First-principles data

Crystal; Symmetry; System; Functional; Remark; Result; experimental value
gadolinia; R-3c; at T = 300 K; r²SCAN; -; "ω at 50% κph accumulation (100 nm grains) 74 1/cm; ω at 90% κph accumulation (100 nm grains) 169 1/cm"; -
indium(III) phosphide; -; -; r²SCAN+D3; -; E_form -0.36 eV/atom; formation enthalpy = -88.7 kJ/mol (298 K)
FeGaNb4; P4/mcc; -; r²SCAN; metallic, and in good metals electrons carry most of the heat; "ratio of bulk to shear moduli (K/G) 1.85; longitudinal wave velocity 6.01 km s⁻¹; transverse sound velocity 3.37 km s⁻¹; average elastic wave velocity vm 3.75 km s⁻¹; Debye temperature θD 437 K; amorphous limit of the lattice thermal conductivity 1.1 W/m-K"; -
D024 Pd3Ti; -; -; r²SCAN; -; "root-mean-square displacement of Ti along one axis at 298 K 0.078 Å; root-mean-square displacement of Pd along one axis at 298 K 0.071 Å"; -
amorphous Si60N21H19 at 2.172 g/cm³; -; -; r²SCAN+rVV10; a learned potential made the glass; "tensile modulus 100.015 GPa; average number of nearest neighbors per atom 3.708; mean nearest-neighbour bond distance 2.103 Å; formation energy relative to the pure elements -0.224 eV/atom; hydrostatic pressure P -0.967 GPa"; -
Ge2Se2SnTe2; C2/m; -; LDA; doubtful: it includes the strain energy of another functional's geometry; E_form -0.05 eV/atom; -
lead tetrafluoride; I4/mmm; -; r²SCAN; -; E_form -2.04 eV/atom; formation enthalpy = -225.1 kcal/mol (single crystal, 298 K)
BiCrGeO5; P-1; -; r²SCAN+U; -; "average partial charge on bismuth by Bader partitioning 2.00 e; average partial charge on chromium by Bader partitioning 1.92 e; average partial charge on germanium by Bader partitioning 2.44 e; average partial charge on oxygen by Bader partitioning -1.27 e"; -
H4CuO2F2; C2/m; -; HSE06; -; "highest spin moment of any atom 0.795 μB; median ħω of optical transitions 16.94 eV"; ordered moment = 0.8 μB (for Cu, neutron diffraction)
B5IO9Ra2; Pnn2; iodine monovacancy, site 2b, x/a = 0, y/b = 0.5, z/c = -0.13; r²SCAN with HSE06 band edges; -; "charge-state transition level (+1/0) referenced to the VBM 3.55 eV; charge-state transition level (+1/0) under the CBM 1.79 eV; charge-state transition level (0/-1) referenced to the VBM 5.09 eV; charge-state transition level (0/-1) under the CBM 0.26 eV"; -
Si2Ta2V; P4/mbm; (100) face, 12.9 Å slab; N12; -; surface energy γ 3.13 J m⁻²; -
O5Pr2Ti; Pnma; -; r²SCAN; -; E_form -3.59 eV/atom; -
Hg2InKS4; I222; -; r²SCAN+rVV10; -; theoretical energy gap 1.95 eV; -
F4O4P3Sb; P1; constrained to the AsP3O4F4 lattice; r²SCAN+D3(BJ); -; min. optical phonon freq. at Γ (imag. as negative) 51.80 1/cm; -
CoNpPaS4; P-1; -; r²SCAN; -; "hole effective mass at 15 degrees from the direction perpendicular to the bc plane 0.66 m_e; mh* (8° from c) 1.4 m_e; mh* (5° from b*) 3.6 m_e"; -
non-crystalline Si0.68Nb0.27La0.05O2.11; -; -; r²SCAN+rVV10; "a learned potential made the glass; the cells have voids"; "minimum thermal conductivity at room temperature (Cahill-Pohl model) 0.80 W/m-K; Cahill–Pohl κ_min(T → ∞) 0.87 W/m-K; longitudinal elastic wave speed 4.46 km s⁻¹; transverse sound velocity 2.65 km s⁻¹"; -
PtTaV2; Ama2; -; r²SCAN; -; "average partial charge on tantalum by Bader partitioning 0.71 e; average partial charge on vanadium by Bader partitioning 0.78 e; average partial charge on platinum by Bader partitioning -2.27 e"; -
CuHf2Mn; P4/mmm; -; r²SCAN; -; average spin moment ms per Mn site including the moments it induces 1.94 μB; -
Al5La2Zn12; R-3m; -; r²SCAN; metallic, and in good metals electrons carry most of the heat; "ratio of bulk to shear moduli (K/G) 2.00; longitudinal wave velocity 4.75 km s⁻¹; transverse sound velocity 2.60 km s⁻¹; average elastic wave velocity vm 2.90 km s⁻¹; Debye temperature θD 337 K; amorphous limit of the lattice thermal conductivity 0.84 W/m-K"; -
ordered Hf1.5Ti0.5Sb; Immm; (101) face, half a layer of Hf termination above Ti; r²SCAN; -; work function φ 3.36 eV; -
BHoRh3; Pm-3m; -; r²SCAN; 4f moments left out; "volume dependence of the magnetic moment, ∂ln m/∂ln V 6.90; K 200 GPa"; -
AsCs3F9InMn3; C222; -; r²SCAN; -; volume 17.6 A^3/atom; -
I6Li2MnPb; R3; -; r²SCAN+U+rVV10; -; "minimum manganese–iodine bond distance d_min 2.90 Å; minimum lithium–iodine bond distance d_min 2.91 Å; minimum lead–iodine bond distance d_min 3.17 Å"; -
As2BaRh2; I4/mmm; constrained to the BaRh2P2 lattice; LDA; -; DOS near EF (about ±0.2 eV) 0.565 states/eV per atom; -